VPd$_5$Au$_2$ (Pbam) by r2SCAN -> V 3d partial density of states at the Fermi level per eV per V atom 1.23, Pd 4d partial density of states at the Fermi level per eV per Pd atom 0.40, Au 5d partial density of states at the Fermi level per eV per Au atom 0.11
Sn$_2$TeSe$_3$ (Pmn2$_1$) by r2SCAN+rVV10 -> Sn 5s partial density of states at the Fermi level per eV per Sn atom 0.008, Sn 5p partial density of states at the Fermi level per eV per Sn atom 0.003, Te 5s partial density of states at the Fermi level per eV per Te atom 0.001, Te 5p partial density of states at the Fermi level per eV per Te atom 0.091, Se 4p partial density of states at the Fermi level per eV per Se atom 0.016
MgHgSi2As4 (I-4) by r2SCAN -> rms vibrational amplitude of arsenic in the c direction at 298 K 0.103 Å, As RMS displacement ⊥ c at 298 K 0.095 Å
RbMnNpBr$_6$ (P-31c) by r2SCAN+U -> n(Rb 4p) per atom summed over filled states 6.0, occupied Rb 4p band centre relative to the VBM -10.32 eV, n(Mn 3d) per atom summed over filled states 5.2, occupied Mn 3d band centre relative to the VBM -3.82 eV, n(Np 6d) per atom summed over filled states 1.7, n(Np 5f) per atom summed over filled states 4.2
AgCd$_2$GaS$_4$ (I-42m), substitutional In on the Cd site by DD-RSH-CAM -> (+/0) level relative to the valence band maximum 2.66 eV, donor ionization energy (+/0) 0.03 eV
Ag9Cu3V4O16 (P1) by r2SCAN -> atomic volume 13.7 Å3/atom
Y$_4$RuRh (C2/c) by r2SCAN (remark: metallic, and in good metals electrons carry most of the heat) -> bulk-to-shear modulus ratio 3.05, compressional wave velocity 3.82 km/s, shear sound velocity 1.82 km/s, average sound velocity 2.05 km/s, Debye temperature θ$_D$ 208 K, κ$_{min}$ 0.48 W/m-K
BaMg$_2$Cu$_2$ (I4/mmm), -1.5% uniaxial strain parallel to [001] by PBEsol -> lowest Γ-point phonon frequency excluding acoustic modes (imaginary reported as negative) 94.76 cm⁻¹